DFT results

- orthorhombic Y-Sc-Pd-Cu compound YScPdCu (Amm2): r²SCAN+SOC unit cell volume 160.6 Å³, number of atoms in the cell 8
- monoclinic Mo2W2Se3S5 (Cm): HSE06+D3(BJ) unit cell volume 421.0 Å³, number of formula units Z 2, volume per atom 17.54 Å³
- HfRu (R-3m): GGA-PBE cell volume (hexagonal axes) 102.5 Å³, number of atoms in the cell 6
- tetragonal RbKCaH4 (rubidium potassium calcium hydride) (I4mm): r²SCAN volume of the unit cell (Z = 2) 285.5 Å³
- monoclinic Nb2CoNiSi4 (niobium cobalt nickel silicide) (Pm): HSE06 unit cell volume 103.6 Å³, number of formula units Z 1
- trigonal BGaAlP3 (P3m1): vdW-DF-cx unit cell volume 104.8 Å³, number of atoms in the cell 6, volume per atom 17.47 Å³
- hexagonal InBNP (P-6m2): LDA conventional cell volume (4 atoms) 66.87 Å³
- monoclinic InGa2AlP3Sb (Pm): GGA-PBEsol unit cell volume 374.7 Å³, number of formula units Z 2, volume per atom 23.42 Å³
- tetragonal Hf2SiN4 (I-42d): GGA-PBE unit cell volume (28 atoms) 348.3 Å³
- Cu5Hg (Cmmm): r²SCAN volume of the conventional unit cell 156.1 Å³, number of atoms in the cell 12, volume per atom 13.01 Å³
- cubic AlIn3P4 (aluminum indium phosphide) (P-43m): LDA conventional cell volume 187.0 Å³, number of atoms in the cell 8
- tetragonal Nb5Sb4 (niobium antimonide) (I4/m): r²SCAN volume of the unit cell 386.3 Å³, number of atoms in the cell 18
- monoclinic CdZn2Se3 (cadmium zinc selenide) (Cc): HSE12 conventional cell volume (24 atoms) 595.8 Å³
- cubic Ga3BP4 (P-43m): GGA-PBEsol unit cell volume 141.3 Å³, number of formula units Z 1
- orthorhombic cadmium silicon diarsenide (CdSiAs2) (Fdd2): PET-OMat-S (machine-learned potential) unit cell volume (32 atoms) 794.2 Å³
- PuGa2 (P6/mmm): rMS-RPBEl volume of the conventional unit cell 59.21 Å³, number of formula units Z 1